| Crystal | Symmetry | Functional | Unit cell volume [Å³] | Number of formula units Z |
|---|---|---|---|---|
| K2Pb2O3 | I213 | r²SCAN | 602.6 | 4 |